| Compound | Space group | Method | Result |
|---|---|---|---|
| GeSi4C5 | R3m, No. 160 | DFT-PBEsol | volume of the unit cell (hexagonal axes) 321.7 Å³; number of atoms in the cell 30 |
| MgTi2CN2 | P6_3/mmc, No. 194 | DFT-r2SCAN | volume of the conventional unit cell 120.0 Å³; number of atoms in the cell 12 |
| ScSbO4 | I-4 | DFT-HSE06 | unit-cell volume (Z = 2) 327.6 Å³ |
| C6HF5O | Cc | HSE06+D3(BJ) | conventional cell volume 1848 Å³; number of formula units Z 12 |
| cubic Dy2O3 | - | rev-vdW-DF2 | unit cell volume 1195 Å³; number of formula units Z 16 |
| Na4V7NiO16 | Pm, No. 6 | PBE+U | unit cell volume (28 atoms) 297.4 Å³; volume per atom 10.62 Å³ |
| zinc-blende CdTe | F-43m | Stillinger-Weber (force field) | volume of the unit cell 275.4 Å³; number of formula units Z 4 |
| Ni4SeTe3 | P-6m2, No. 187 | MACE-MPA-0 (machine-learned potential) | cell volume V (8 atoms) 143.9 Å³ |
| GaGeTe | C2/m | DFT (LDA) | conventional cell volume (12 atoms) 317.7 Å³; volume per atom 26.47 Å³ |
| Sr6Cd2As2S5 | R-3m | r2SCAN+rVV10 | unit cell volume (hexagonal axes) 1202 Å³; number of atoms in the cell 45; volume per atom 26.71 Å³ |
| PtPd2NiSi4 | Pm, No. 6 | DFT (LDA) | cell volume V (Z = 1) 110.3 Å³; volume per atom 13.79 Å³ |
| CaNiO2 | C2/c | r2SCAN+U | unit cell volume 718.1 Å³; number of formula units Z 16 |